Simulation summary

Within r²SCAN, the (111) facet of Bi2CoFeO6 (No. 8) (remark: may be polar) is found to have an E_surf of 0.85 J/m^2.

The (211) facet of Cs2MgHgBr6 (No. 225) was studied in r²SCAN+rVV10, where its E_surf equals 0.24 J/m^2.

The (001) facet of VO(AsO4) (No. 62) was studied in r²SCAN, where its E_surf equals 0.58 J/m^2.

The (210) surface of Cd7ZnTe8 (F-43m) was studied in r²SCAN, where its E_surf equals 0.45 J/m^2.